We ran r²SCAN shifted to the HSE06 gap on FrNO2 (P3121) and found that its photon energy at which the direct absorption coefficient reaches 1 μm⁻¹ is 4.44 eV, its computed excess of the optical onset over the energy gap is 0.19 eV, its photon energy at which the direct absorption coefficient reaches 10 μm⁻¹ is 6.43 eV, its 589 nm absorption coefficient due to k-conserving transitions is 0.00 per μm and its ideal solar cell efficiency for a 0.5 μm thick absorber with direct absorption only is 0.0 %. We ran r2SCAN meta-GGA on Sc4PdZnGa2 (R-3m) and found that its a-axis lattice constant is 4.711 Å, its lattice parameter c is 23.04 Å, its crystal density is 5.525 g/cc, its average distance from each atom to its closest neighbor is 2.866 Å and its minimum atomic pair distance r_min is 2.851 Å. When a nitrogen-on-oxygen substitution in Dy2OS2 (P21/c) is calculated with r²SCAN with HSE06 band edges (remark: 4f levels left out), the transition level ε(+3/+2) measured from the VBM is 0.13 eV, the transition level ε(+3/+2) measured down from the CBM is 3.41 eV, the transition level ε(+2/+1) measured from the VBM is 0.36 eV, the transition level ε(+2/+1) measured down from the CBM is 3.18 eV, the transition level ε(+1/-1) measured from the VBM is 0.87 eV and the transition level ε(+1/-1) measured down from the CBM is 2.68 eV. We ran r2SCAN meta-GGA on Ag3Sn2Si3P6 (I-43m) and found that its heat of formation is -0.17 eV/atom. We ran r²SCAN+rVV10 on Sr4Bi2O (I4mm) and found that its G-modulus is 27 GPa and its modulus of elasticity in tension is 65 GPa. We ran HSE06 hybrid DFT on CoZn13 (C2/m) and found that its computed VBM–CBM gap is 0.00 eV. We ran r²SCAN+rVV10 on AgNp2I8 (C2/m) and found that its heat of formation is -1.06 eV/atom. We ran r2SCAN meta-GGA on MoCr3B4 (Imm2) and found that its Mo 4d PDOS at E_F (states/eV/Mo atom) is 0.37, its Cr 3d PDOS at E_F (states/eV/Cr atom) is 0.74 and its B 2p PDOS at E_F (states/eV/B atom) is 0.059. When K2CuCl2F2 (Cmce) is calculated with r2SCAN meta-GGA, the saturation magnetisation μ_0M_s is 0.083 T. When Ba4Nb2O9 (P63/m) is calculated with DFT (PBEsol), the heat of formation is -2.96 eV/atom. We ran r2SCAN meta-GGA on NaAsS2 (P21/c) and found that its α_e is 1.30, its electron polaron stabilization energy is 43 meV, its e⁻ polaron eff. mass is 0.85 m₀ and its ⟨ħω_LO⟩ is 32 meV. We ran HSE06 hybrid DFT on KMgPO4·6H2O (P21) and found that its computed VBM–CBM gap is 6.65 eV.